First-principles data

When GaInSc2O6 (P-3m1) (-2% uniaxial strain along [0001]) is calculated with SG4, the lowest optical phonon at the zone centre (negative if imaginary) is 69.90 cm⁻¹. We ran r²SCAN+SOC on AuSrSb (P-6m2) (-1.6% uniaxial strain along [11-20]) and found that its computed band gap is 0.00 eV. We ran HSE06 with spin–orbit coupling on n-type conduction in ordered In0.25Al0.75As (P-43m) and found that its Seebeck coefficient at 300 K (doping 1e+18 per cm³) is -478 μV/K, its Seebeck coefficient at 300 K (doping 1e+19 per cm³) is -284 μV/K, its Seebeck coefficient at 300 K (doping 1e+20 per cm³) is -119 μV/K and its Seebeck coefficient at 300 K (doping 1e+21 per cm³) is -39 μV/K. When Tl2HgPuCl6 (R3) is calculated with r²SCAN+rVV10, the effective density of valence states at 300 K is 8.8e+19 per cm³, the distance to the next valence band of its spin is 0.22 eV and the distance to the valence top of the other spin is 0.13 eV. We ran r2SCAN on Pd2NiMg2Sc5 (P4/mbm) and found that its volume is 20.4 Å³/atom. When Cu12As4S13 tennantite is calculated with r2SCAN, the electrons per atom (filled shells, Cu 3d) is 9.7, the band centre from the Fermi level (filled shells, Cu 3d) is -2.06 eV, the electrons per atom (filled shells, As 4s) is 1.8, the band centre from the Fermi level (filled shells, As 4s) is -10.84 eV, the electrons per atom (filled shells, As 4p) is 2.9 and the electrons per atom (filled shells, S 3p) is 4.7. We ran r2SCAN on NiFe3 (P4/mmm) and found that its absorption of a small sphere in water (400 to 700 nm) is 14 μm²/μm³ and its absorption of a small sphere in water (700 to 1350 nm) is 5.4 μm²/μm³. We ran r2SCAN on FeTbSi (Pnma) and found that its volume is 18.0 Å³/atom. We ran r2SCAN on Ge2SiO6 (C2/c) and found that its mean Bader charge (Ge) is 2.57 e, its mean Bader charge (Si) is 3.34 e and its mean Bader charge (O) is -1.41 e. We ran r²SCAN+D4 on Heusler Ru2MnGa (Fm-3m) (remark: in its own antiferromagnetic order) and found that its net magnetic moment is 0.00 μB/atom. We ran r²SCAN+rVV10 on Ga2TeS2 (Cc) (remark: without LO-TO splitting) and found that its highest zone-center phonon frequency is 389 cm-1. When vanadium replacing Ti (site 3 of 4) in Ti4Zr3HfN8 (R3m) (8.33% V) is calculated with HSE06 (remark: doubtful: the cells may differ in a second way, such as a distortion that only some of them made, so their differences needn't come from the stated change), the density of states within about 0.4 eV of the Fermi level is 0.267 states/eV per atom. We ran r²SCAN+rVV10 on C10H8Br4N2Pt (Pc) and found that its energy above hull is 223 meV/atom, its cohesive energy is 4.81 eV/atom, its density is 3.25 g/cm³ and its formation energy with spin-orbit coupling is -0.109 eV/atom. We ran r²SCAN+DMFT at 600 K with a fixed double counting, paramagnetic on NiMo6Te6 (C2/m) (double counting: fixed, bands: r2scan, kelvin: 600) and found that its paramagnet's gap by DMFT is 0.0 eV, its paramagnet's largest lasting local moment along one axis by DMFT is 0.81 μB and its largest instantaneous local moment along one axis by DMFT is 1.72 μB. We ran r²SCAN with HSE06 band edges on N on O's site in cristobalite-type BPO4 (I-4) (in the growth that favours it most) and found that its formation energy with Fermi level at valence band top (charge +1) is 0.95 eV, its formation energy with Fermi level at valence band top (charge 0) is 2.58 eV and its formation energy with Fermi level at valence band top (charge -1) is 6.51 eV. We ran r²SCAN with spin–orbit coupling on n-type conduction in TiBaF6 (R-3m) (remark: The electrons are so heavy that they may hop rather than move in bands, which the calculation assumes) and found that its Seebeck coefficient at 600 K (doping 1e+18 per cm³) is -852 μV/K, its Seebeck coefficient at 600 K (doping 1e+19 per cm³) is -653 μV/K, its Seebeck coefficient at 600 K (doping 1e+20 per cm³) is -455 μV/K and its Seebeck coefficient at 600 K (doping 1e+21 per cm³) is -256 μV/K. When Ga2V3S6 (P-3m1) is calculated with r2SCAN, the volume is 19.1 Å³/atom. When Bi2ZnB2O7 (Pba2) is calculated with r2SCAN, the electrons per atom (filled shells, Bi 6s) is 1.8, the band centre from the valence band top (filled shells, Bi 6s) is -8.06 eV, the electrons per atom (filled shells, Bi 6p) is 1.3, the band centre from the valence band top (filled shells, Bi 6p) is -3.65 eV, the electrons per atom (filled shells, Zn 3d) is 9.9 and the band centre from the valence band top (filled shells, Zn 3d) is -4.27 eV. We ran rVV10 on C8H4Cl2O2 (C2/c) and found that its formation energy is -0.21 eV/atom. We ran r²SCAN+rVV10 on BaGa4Se7 (Pmn21) and found that its nearest neighbours (Ga–Se) is 2.36 Å and its nearest neighbours (Ba–Se) is 3.50 Å. We ran PBEsol on ZnBaO2 (P3121) (-2.4% biaxial strain in the (10-10) plane) (remark: doubtful) and found that its hole mass (harmonic mean over directions) is 2.608 m_e. When n-type conduction in Sr5BaS6 (C2/m) is calculated with HSE06 with spin–orbit coupling, the Seebeck coefficient at 600 K (doping 1e+18 per cm³) is -585 μV/K, the Seebeck coefficient at 600 K (doping 1e+19 per cm³) is -388 μV/K, the Seebeck coefficient at 600 K (doping 1e+20 per cm³) is -198 μV/K and the Seebeck coefficient at 600 K (doping 1e+21 per cm³) is -56 μV/K. When the Ti5Sb (310) surface (C2/m) is calculated with r2SCAN, the work function is 3.98 eV. We ran r²SCAN with spin–orbit coupling on NiPt6Cu (C2/m) and found that its orbital moments (spins along b, Cu) is -0.006 μB.